Computed values

SrZr0.75Ti0.25O3/PbHfO3 interface, (001) orientation, at the in-plane lattice constant of LaInO3 | a dielectric-dependent hybrid + SOC (remark: this method failed a lab check: barrier for electrons) | conduction band offset of PbHfO3 with respect to SrZr0.75Ti0.25O3 -0.371 eV